Within sX-LDA, ordered In0.5Ga0.5P0.75Sb0.25 (space group Cmm2) is found to have a cell volume V (16 atoms) of 391.0 Å³.
Nb3Mn (space group Cmmm) was studied in PET-OMat-S (machine-learned potential), where its cell volume V (Z = 2) equals 132.4 Å³.
Within r2SCAN+D3(BJ), Sn3PtS6Se2 (space group P3m1) is found to have a cell volume V of 273.7 Å³ and a number of formula units Z of 1.
Within r2SCAN meta-GGA, Fe4Al3Si (space group I4/mmm) is found to have a unit-cell volume of 187.8 Å³ and a number of formula units Z of 2.
Within SevenNet-0 (machine-learned potential), Hf5Zr3Si8 (space group C2) is found to have a conventional cell volume of 557.0 Å³, a number of formula units Z of 2 and a volume per atom of 17.41 Å³.
RbSmO2 (space group R-3m) was studied in r2SCAN meta-GGA, where its volume of the unit cell (hexagonal axes) equals 218.6 Å³ and its number of atoms in the cell equals 12.
Mg4ZnCd3Ga4 (space group P-43m) was studied in GGA-PBEsol, where its cell volume V equals 253.2 Å³, its number of atoms in the cell equals 12 and its volume per atom equals 21.10 Å³.
Zr5MoSi4 (space group P4/m) was studied in PET-OMAD-S (machine-learned potential), where its unit cell volume (Z = 1) equals 174.6 Å³.
Bi4O3Te3 (space group R3m) was studied in MACE-MPA-0+D3(BJ) (machine-learned potential), where its volume of the unit cell (hexagonal axes, Z = 3) equals 722.6 Å³ and its volume per atom equals 24.09 Å³.
Within PW91, Cs2PdHgI3Cl3 (space group Fmm2) is found to have a unit cell volume of 1522 Å³, a number of atoms in the cell of 40 and a volume per atom of 38.06 Å³.
Within BEEF-vdW, D024 TiNi3 is found to have a cell volume of 189.9 Å³ and a number of formula units Z of 4.
HfTa (space group Pm-3m) was studied in r2SCAN meta-GGA, where its volume of the conventional unit cell (2 atoms) equals 39.67 Å³ and its volume per atom equals 19.84 Å³.
ThAl3 (space group P6_3/mmc) was studied in GGA-PBEsol, where its unit cell volume equals 166.2 Å³, its number of atoms in the cell equals 8 and its volume per atom equals 20.78 Å³.
TiTa3C2As2 (space group P3m1) was studied in r2SCAN meta-GGA, where its unit cell volume equals 111.5 Å³, its number of atoms in the cell equals 8 and its volume per atom equals 13.94 Å³.
AgScP2S6 (space group P-31c) was studied in r2SCAN+rVV10, where its cell volume equals 424.8 Å³ and its number of atoms in the cell equals 20.
Within SevenNet-0 (machine-learned potential), Ca2HgO2I2 (space group C2/m) is found to have a volume of the conventional unit cell of 363.0 Å³ and a number of atoms in the cell of 14.
Sn(OH)Br (space group P31) was studied in r2SCAN+rVV10, where its unit cell volume (12 atoms) equals 280.4 Å³.
TaRh2Al5 (space group I4/mmm) was studied in PET-OMat-S (machine-learned potential), where its unit cell volume (16 atoms) equals 240.1 Å³.
LaYNi4Ga2 (space group P-6m2) was studied in r2SCAN meta-GGA, where its cell volume equals 138.2 Å³, its number of atoms in the cell equals 8 and its volume per atom equals 17.28 Å³.
Within BEEF-vdW, Ca2Fe4B4ON (space group Cmmm) is found to have a unit cell volume (24 atoms) of 259.4 Å³.
Within DFT-LDA, B2 PdAl is found to have a cell volume of 27.49 Å³ and a number of atoms in the cell of 2.
Within r2SCAN meta-GGA, MgHg3O4 (space group Cmmm) is found to have a conventional cell volume of 215.4 Å³, a number of formula units Z of 2 and a volume per atom of 13.46 Å³.
Au7In2Ga2 (space group C2/m) was studied in HSE12, where its volume of the unit cell (Z = 2) equals 438.4 Å³.
SrLaNi2S6 (space group Fm-3m) was studied in r2SCAN meta-GGA, where its cell volume (Z = 4) equals 758.2 Å³ and its volume per atom equals 18.95 Å³.